Simulation summary

Crystal, Symmetry, Theory, Computed band gap [eV]
Fe-Au-Cu compound Fe2Au6Cu, "C2/m, monoclinic", mBEEF, 0.00